First-principles data

rVV10 predicts that C5H8Te3 (C2/c) has an average volume per atom of 15.0 Å3/atom.

r2SCAN with HSE06 band edges predicts that an Al-on-Si antisite in cordierite (Mg2Al4Si5O18) (site 4a at 0 0 0.25) (remark: further charges may be stable) has an emission FWHM at room temperature for electron capture in charge state 0 of 0.83 eV.

DFT-LDA gives anatase-type TaNO a ΔE (vs. P21/c phase) of 136.7 meV/atom.

r2SCAN shifted to the HSE06 gap gives Gd6MnSi2S14 (P3) a n(E ⊥ c) at 589 nm of 2.69 and a c-axis refractive index at 589 nm of 2.67.

r2SCAN+rVV10 predicts that BeSb2 (C2/c) has a crystallographic density Dx of 5.41 g/cc and an atomization energy per atom of 3.15 eV/atom.

DFT (r2SCAN) gives C at the O position next to Mg at the Hf position in monoclinic hafnium oxide (P21/c) (remark: the host may rearrange around C_O–Mg_Hf(+4); C_O–Mg_Hf(+4) may not be converged; the host may rearrange around C_O(+6); C_O(+6) may not be converged) a pairing energy ((C_O-Mg_Hf) (q = +4) from C_O (q = +6) + Mg_Hf (q = -2), > 0 is attractive) of 3.96 eV.

hybrid DFT (HSE06) predicts that CuMgF4 (I4/mcm) has a largest unsigned sphere-projected magnetic moment among copper sites of 0.82 Bohr magnetons.

AM05 gives InGa2Sb3 (Imm2) an enthalpy of formation of -0.11 eV/atom.

DFT (r2SCAN) gives LaMgCu (Pmma) a CIE 1976 lightness of 83, a colour parameter a* of 0.00, a CIELAB b* (+ yellow, − blue) of 7 and a CIELAB chroma C* of 7.

r2SCAN+rVV10 predicts that In15SnBi4 (P4/mmm) has an electronic density of states N(EF) with SO coupling of 0.43 per eV per atom.

hybrid DFT (HSE06) gives Li6NiBr8 (Fm-3m) a calculated band-gap energy of 3.70 eV.

hybrid DFT (HSE06) gives Na2Sb2STe2Se (P1) a calculated direct gap Eg,dir of 0.930 eV and a harmonic average of the effective mass of holes over crystal directions of 0.243 m_e.